Simulation summary

Task: estimate the r²SCAN+rVV10 result for GaAlSb$_{2}$ in I$\bar{4}$2d.
Answer: unit cell volume 461.1 Å³, number of formula units Z 4 and volume per atom 28.82 Å³

Task: estimate the DFT-r2SCAN result for Y3LuGa2B2 in Cm.
Answer: unit cell volume (16 atoms) 316.6 Å³ and volume per atom 19.79 Å³

Task: estimate the SevenNet-0+D3(BJ) (machine-learned potential) result for CdMnS$_{2}$ in R3m (remark: not the ground state).
Answer: unit cell volume (hexagonal axes) 277.0 Å³ and number of formula units Z 3

Q: What does DFT-r2SCAN give for HfZr2Al2 in P4/mbm?
A: The unit cell volume is 202.5 Å³ and the number of formula units Z is 2.

Q: What does r²SCAN+rVV10 give for ScSeS in P-1?
A: The unit cell volume is 126.5 Å³ and the number of atoms in the cell is 6.

Task: estimate the DFT-r2SCAN result for PtO(OH)2 in P212121.
Answer: unit cell volume (Z = 4) 203.0 Å³

Task: estimate the DFT-PBEsol result for LuInGa$_{2}$O$_{6}$ in P$\bar{3}$m1.
Answer: unit cell volume 116.4 Å³ and number of atoms in the cell 10

Q: What does MS-PBEl give for B$_{3}$AlN$_{2}$As$_{2}$ in Cm?
A: The unit cell volume (16 atoms) is 177.9 Å³.

Task: estimate the SevenNet-l3i5 (machine-learned potential) result for NbRuMo$_{4}$ in Cmmm.
Answer: unit cell volume 191.9 Å³ and number of atoms in the cell 12

Q: What does DFT-r2SCAN give for Sr2Zr10Bi2N5 in I-4m2?
A: The unit cell volume is 754.3 Å³, the number of formula units Z is 2 and the volume per atom is 19.85 Å³.

Q: What does MACE-MPA-0 (machine-learned potential) give for Ni$_{10}$Zn$_{3}$Si$_{3}$ in Amm2?
A: The unit cell volume (Z = 2) is 363.6 Å³.

Q: What does MACE-MPA-0+D3(BJ) (machine-learned potential) give for 1T-SnSSe?
A: The unit cell volume is 71.98 Å³ and the number of formula units Z is 1.

Q: What does DFT (LDA) give for B$_{6}$N$_{5}$P in P$\bar{6}$2m?
A: The unit cell volume (12 atoms) is 117.6 Å³.

Task: estimate the SG4 result for LaHfRh$_{2}$ in P4/mmm.
Answer: unit cell volume 76.69 Å³ and number of formula units Z 1

Task: estimate the r²SCAN+rVV10 result for Cs$_{3}$Pr$_{2}$TbTe$_{6}$ in C2/m.
Answer: unit cell volume (Z = 2) 979.2 Å³

Task: estimate the DFT-r2SCAN result for Ga$_{3}$AlAs$_{3}$Sb in Amm2.
Answer: unit cell volume 388.1 Å³ and number of atoms in the cell 16